[r2SCAN meta-GGA] monoclinic AgNa3Cs2F6 (No. 5): average volume per atom = 17.8 A^3/atom
[r2SCAN meta-GGA] ScAl4Ti5N10 (P3m1): average volume per atom = 10.1 A^3/atom